{"compound": "Cr₅N₆", "space_group": "P6₃/mcm, #193", "system": "point defect Mgᵢ", "method": "DFT-r2SCAN", "excess volume of the cell with one added Mg atom over the pristine cell [Å³]": 11.5, "change in total magnetization of the cell upon insertion of one Mg atom [Bohr magnetons]": 2}